DFT results

r²SCAN run on NbPd6In in P4/mmm finished: absolute value of the nuclear quadrupole coupling constant of indium = 22.9 MHz, highest ν_NQR(In) = 3.82 MHz
r²SCAN run on HfTiRh in P4/mmm finished: absolute value of the nuclear quadrupole coupling constant of titanium = 8.09 MHz, highest ν_NQR(Ti) = 1.73 MHz
r²SCAN run on Cu2NiSnS4 in C2 finished: absolute value of the nuclear quadrupole coupling constant of nickel = 25.1 MHz, highest ν_NQR(Ni) = 12.9 MHz, electric field gradient V_zz at Sn = 2.03 ×10²¹ V/m², η_Q(Sn) = 0.46
r²SCAN run on PdLa2Ge in P2_1/m finished: absolute value of the nuclear quadrupole coupling constant of germanium = 15.5 MHz, highest ν_NQR(Ge) = 2.50 MHz